Simulation summary

At the r2SCAN level, rhombohedral La6RuRhIn2 (R-3) shows a K0 of 50 GPa.